First-principles data

hexagonal BaPd5 (P6/mmm, #191) by r2SCAN → resistivity at 300 K with current parallel to a 31 μΩ cm, c-axis resistivity at 300 K 22 μΩ cm